Simulation summary

When CaAu2Ge2 (I4/mmm) is calculated with r2SCAN, the density of electronic states at εF is 0.28 per eV per atom.
When Fe3P (I-4) is calculated with r2SCAN, the density of electronic states at εF is 0.49 per eV per atom.